| Crystal | Space group | System | Functional | Remark | Substitution energy [eV] |
|---|---|---|---|---|---|
| SnSb4Te7 | P-3m1 | substitutional Ge on the Sb site (site 1 of 2), 1/12 substitution | optB86b-vdW | doubtful: it includes the strain energy of another functional's geometry | 0.13 |
| Sr2Zn4GaSn3 | P-4m2 | substitutional Bi on the Sn site (4-fold site), 1/12 substitution | DFT-PBEsol | - | 0.34 |
| Sr3Au4Cu2 | C2/m | substitutional Zn on the Cu site, 1/6 substitution | DFT-r2SCAN | - | -0.38 |
| BSe | - | C substituting for B in a sheet, 1 in 32 | r²SCAN+D3(BJ)-ATM | doubtful: it includes the strain energy of another functional's geometry | 3.51 |
| CdHgZn2Se4 | P1 | substitutional Ga on the Zn site (site 2 of 2), 1/8 substitution | r²SCAN+rVV10+SOC | doubtful: it includes the strain energy of another functional's geometry | 1.20 |
| Zr2MoCu | Fm-3m | substitutional W on the Mo site, 1/8 substitution | PET-OMat-S (machine-learned potential) | - | 0.39 |
| NbMnRh6 | P4/mmm | substitutional Hf on the Nb site, 1/4 substitution | DFT-r2SCAN | - | -0.61 |
| MgRh2Pt | P4/mmm | substitutional Ca on the Mg site, 1/8 substitution | MACE-MPA-0 (machine-learned potential) | - | 0.56 |
| Fr2Ga3 | Fmmm | substitutional Zn on the Ga site (5-fold site), 1/18 substitution | DFT-HSE06 | doubtful: it includes the strain energy of another functional's geometry | 0.42 |
| SiO2 | P6322 | Li substituting for Si, 1 in 12 | optB88-vdW | doubtful: it includes the strain energy of another functional's geometry | 10.52 |
| Y4InS2 | P21/m | substitutional Ge on the In site, 1/4 substitution | DFT (LDA) | doubtful: it includes the strain energy of another functional's geometry | -0.59 |
| La2CuO4 | Cmce | Bi substituting for Cu, 1 in 4 | DFT-HSE06 | doubtful: it includes the strain energy of another functional's geometry | 1.34 |
| magnesium metasilicate ilmenite | - | substitutional Te on the Si site, 1/8 substitution | DFT-PBEsol | - | 7.76 |
| Ba3Ru2BiO9 | P-3m1 | substitutional N on the O site (next to 1 Ru), 1/18 substitution | DFT-r2SCAN | - | 3.61 |
| Nb3B2 | P4/mbm | Ga substituting for B, 1 in 12 | DFT-r2SCAN | - | 1.74 |
| SrTa3O6 | R3m | substitutional Ba on the Sr site, 1/5 substitution | DFT-r2SCAN | - | 0.09 |
| CaCo3B2 | P6/mmm | substitutional Lu on the Ca site, 1/6 substitution | r²SCAN+SOC | - | -1.07 |
| RbTlS | P3m1 | substitutional N on the S site, 1/9 substitution | DFT-r2SCAN | doubtful | 4.37 |
| kesterite copper zinc tin sulphide | - | substitutional Te on the Zn site, 1/4 substitution | DFT-PBEsol | - | 3.28 |
| B20 ruthenium monosilicide | - | substitutional Pt on the Si site, 1/16 substitution | DFT-PBEsol | - | 3.01 |
| Ti3Cu | Pm-3m | substitutional vanadium on the Ti site, 1/24 substitution | DFT-r2SCAN | - | 0.09 |
| Cu2HgSnSTe3 | Cm | substitutional In on the Hg site, 1/4 substitution | DFT-PBEsol | - | -0.09 |
| YNiSn | P31m | Al substituting for Sn, 1 in 9 | DFT-HSE06 | - | 0.37 |
| BaAs2O6 | C2/c | Sn substituting for As (6-fold site), 1 in 8 | mBEEF | doubtful: it includes the strain energy of another functional's geometry | 1.03 |
| Pt7Cu | Fm-3m | substitutional Al on the Cu site, 1/4 substitution | DFT-r2SCAN | doubtful | -2.42 |
| RuPt12Pd3 | P4/mmm | Ag substituting for Pt (site 4 of 5), 1 in 24 | DFT-r2SCAN | - | 0.41 |
| LaScBi2O6 | R3 | substitutional N on the O site (site 2 of 2), 1/24 substitution | r²SCAN+D3(BJ) | doubtful: it includes the strain energy of another functional's geometry | 4.52 |
| Ca6Sn2NF | I4/mmm | As substituting for Sn, 1 in 6 | PET-OMat-S (machine-learned potential) | - | -0.08 |
| Tl4ZrS4 | C2/m | substitutional Ca on the Tl site (4-fold site), 1/12 substitution | rVV10 | - | -1.82 |
| RbBS3 | P21/c | substitutional K on the Rb site, 1/8 substitution | DFT-r2SCAN | doubtful: the cell isn't fully relaxed | 0.13 |
| Co2Al5 | P63/mmc | substitutional Cd on the Al site (next to 10 Al and 3 Co), 1/20 substitution | DFT-HSE06 | - | 1.34 |
| NiCu6Zn | P4/mmm | substitutional Ag on the Cu site (site 1 of 2), 1/24 substitution | DFT-HSE06 | - | 0.43 |